DFT results

ScSi on ZnSe(110) by DFT (r2SCAN) -> interfacial energy -0.64 J/m^2
ScRe$_2$–GaSb (110) interface by DFT (r2SCAN) -> interfacial energy 0.50 J/m^2
Pd–CdZnTe$_2$ (110) interface by DFT (r2SCAN) -> interfacial energy -0.17 J/m^2
TiRu–CdS (0001) interface by DFT (r2SCAN) -> interfacial energy 0.06 J/m^2
Sm–CdSe (0001) interface by DFT (r2SCAN) -> interfacial energy -2.68 J/m^2
Zn–CdSe (000-1) interface by DFT (r2SCAN) -> interfacial energy 0.09 J/m^2
Ru–BeTe (110) interface by DFT (r2SCAN) -> interfacial energy 1.76 J/m^2
Mo$_3$Si–InP (110) interface by DFT (r2SCAN) -> interfacial energy 1.46 J/m^2